Formula & Symmetry & Case & Method & Median mean free path (MFP) of heat-conducting phonons [nm] & Median vg (heat carriers) [km s⁻¹] & Median relaxation time of heat-carrying phonons [ps] \\
\hline
Ru₂CaO₆ & Pnma, No. 62 & at T = 300 K & DFT-r2SCAN & 33 & 3.4 & 8.9 \\